Calculated properties

Ag4HfF10 (I4/m) was studied in r2SCAN meta-GGA, where its density of states at the Fermi level equals 0.38 per eV per atom.
Within r2SCAN meta-GGA, Y2SnC (R-3m) is found to have a density of states at the Fermi level of 0.27 per eV per atom.
Cu3S2F2 (P2_1/c) was studied in r2SCAN meta-GGA, where its density of states at the Fermi level equals 0.17 per eV per atom.
Within r2SCAN meta-GGA, TiFeSi (P-62m) is found to have a density of states at the Fermi level of 0.45 per eV per atom.